1. trigonal HfS4Se2V2 (P-3m1): r2SCAN+D3(BJ) unit-cell volume (Z = 1) 181.5 Å³